Simulation summary

r2SCAN predicts that MnCo3Ga2 [P-3m1] has an orbital-resolved DOS at EF for Mn 3d (eV⁻¹ per Mn atom) of 0.54, an orbital-resolved DOS at EF for Co 3d (eV⁻¹ per Co atom) of 0.76, an orbital-resolved DOS at EF for Ga 4s (eV⁻¹ per Ga atom) of 0.022 and an orbital-resolved DOS at EF for Ga 4p (eV⁻¹ per Ga atom) of 0.23.
r2SCAN+rVV10 predicts that amorphous Nb68Al32 oxide (remark: a learned potential made the glass) has a mass per unit volume of 3.959 g/cm³, an elastic modulus (E) of 75.283 GPa, an average cation CN of 5.172, a mean bond distance of 1.908 Å and a ΔE_form of -2.929 eV per atom.
SOGGA11 gives InNi2Sm2 [Cmmm, orthorhombic] a magnetic moment of 2.25 μ_B/atom.
r2SCAN gives ZnMg11La [C2/m, monoclinic] a CIELAB lightness L* of 90, an a* (CIELAB colour) of 2, a colour coordinate b* of 1 and a colour coordinate C* (CIELAB) of 2.
r2SCAN + SOC predicts that SnCo4Sc5 [P4/mmm, tetragonal] has a spin contribution to the magnetization of 0.12 T.
r2SCAN+U gives Cu3SrBa2O6 [P4/mmm, tetragonal] an electronic DOS at the Fermi energy of 0.39 per eV per atom.
HSE06 gives the (010) surface of Ba3Al4 [Immm] (12.7 Å film) (remark: doubtful: it includes the strain energy of another functional's geometry) a surface energy of 0.69 J/m^2.
a hydrogen-like model (on r2SCAN's band mass) predicts that Zn at the In position (Zn_In) in chalcopyrite copper indium sulfide [I-42d, tetragonal] (remark: a hydrogen-like estimate) has an energy of the defect's acceptor level (E_VBM = 0) of 0.07 eV and a depth ΔE of the deepest defect level from the closer of Ec and Ev of 0.07 eV.
r2SCAN gives Ti4MnN5 [I4/m, tetragonal] (remark: metallic, and in good metals electrons carry most of the heat) a B/G of 1.52, a longitudinal speed of sound of 9.53 km s⁻¹, a shear wave velocity of 5.64 km s⁻¹, a Debye sound velocity vD of 6.25 km s⁻¹, a Debye temperature TD of 877 K and a κL,min of 2.6 W m⁻¹ K⁻¹.
r2SCAN predicts that MgCd3Te3Se [R3m] has a cell volume per atom of 33.1 A^3/atom.
r2SCAN with HSE06 band edges predicts that N at the O position (N_O) in double perovskite MgLa2GeO6 has a (2+/3+) triple donor level below the conduction band of 4.77 eV, a (−/0) acceptor level above the valence band of 2.05 eV and a (−/0) acceptor level below the conduction band of 3.94 eV.
r2SCAN, against HSE06's band edges predicts that Ti at the Si position (Ti_Si) in BeSiAsP [Cc, monoclinic] has an energy of the defect's acceptor level (E_VBM = 0) of 1.37 eV and a depth ΔE of the deepest defect level from the closer of Ec and Ev of 0.34 eV.
r2SCAN predicts that Zn2BaP2 [P-3m1, trigonal] has an absolute Raman efficiency of the dominant line at wavenumbers greater than 50 cm⁻¹ of 3253.7 10⁻⁹ per cm and steradian, a total Raman efficiency S_tot for shifts above 50 cm⁻¹ without LO lines of 6287.1 10⁻⁹ per cm and steradian, an area of the most intense Raman band as a percentage of the total spectral area of 52 % and a highest Γ-point phonon frequency without LO–TO splitting of 301 cm-1.
PET-OMAD-S (machine-learned potential) predicts that Si at the C position (Si_C) in Ti3CN2 [P2_1/m, monoclinic] (1 in every 4 substituted) has a ΔE_sub of 4.02 eV.
r2SCAN gives La5Cu2Al [I4/mcm] (remark: metallic, and in good metals electrons carry most of the heat) a B/G of 2.85, a longitudinal speed of sound of 3.11 km s⁻¹, a shear wave velocity of 1.52 km s⁻¹, a Debye sound velocity vD of 1.71 km s⁻¹, a Debye temperature TD of 166 K and a κL,min of 0.37 W m⁻¹ K⁻¹.
r2SCAN predicts that In2ZnGeAs4 [I-42m, tetragonal] has a theoretical minimum direct energy gap of 0.251 eV.
PBEsol gives AgUSb2 [P4/nmm, tetragonal] (remark: without LO-TO splitting) an ω_max(Γ) of 164 cm-1.
r2SCAN+rVV10 gives SrAl4O7 (110) on MnSe (100) a work of separation (WoS) of 1.35 J/m^2, a shortest film–substrate distance of 1.96 Å and an interfacial dipole energy of -1.20 eV.
r2SCAN predicts that Fe3Mn2 [C2/c, monoclinic] has an unscreened plasma frequency of 5.32 eV, a Fermi-surface rms average of vF of 5.01 ×10⁵ m/s, a resistivity–mean free path product (ρλ) of 12.3 ×10⁻¹⁶ Ω m², a minimum plasma energy ħω_p of 5.16 eV, a maximum plasma energy ħω_p of 5.40 eV and a ρ × λ (best axis) of 11.5 ×10⁻¹⁶ Ω m².
HSE06 + SOC predicts that Ge4TeSe3 [R3m, rhombohedral] has a thermoelectric power of the undoped crystal parallel to the a axis at 300 K of 45 μV/K, a thermoelectric power of the undoped crystal parallel to the a axis at 600 K of 50 μV/K, a thermoelectric power of the undoped crystal parallel to the a axis at 900 K of 52 μV/K, a Seebeck tensor component Scc at 300 K without doping of -227 μV/K, a Seebeck tensor component Scc at 600 K without doping of -170 μV/K and a Seebeck tensor component Scc at 900 K without doping of -139 μV/K.
r2SCAN+rVV10 gives a (001)-oriented surface of potassium oxopentachlororhenate(V) (K2ReOCl5) [Pnma, orthorhombic] (Cl-terminated, with O, Cl and Cl beneath, from the bulk band edges) a surface EA of 4.60 eV.
PET-MAD-S 1.6 (machine-learned potential) gives BiCuCa(110) surface [F-43m, cubic] (t_film = 9.3 Å) a surface energy of 0.80 J/m^2.
r2SCAN shifted to the HSE06 gap predicts that arsenopyrite-type iridium pernitride has a theoretical offset of the absorption onset above the band gap of 0.68 eV, a threshold energy for direct absorption of 10 per micrometer of 2.07 eV, a 589 nm absorption coefficient due to k-conserving transitions of 12 per μm and an ideal solar cell efficiency for a 0.5 μm thick absorber with direct absorption only of 14.8 %.
r2SCAN+rVV10 and r2SCAN gives MgCaSrSbP [Cmc2_1, orthorhombic] a maximum TSM electromechanical coupling k² of 4.9 %, a largest effective transverse piezoelectric coefficient of a clamped film of 0.71 C/m2 and a maximum energy harvesting figure of merit of 3.8 GPa.